Zr2Al3C4 (space group P63/mmc) was studied in DFT-r2SCAN, where its ratio of the density of states at the Fermi level to its mean on the fuller side equals 0.698 and its mean density of states on the fuller side equals 0.15 per eV per atom.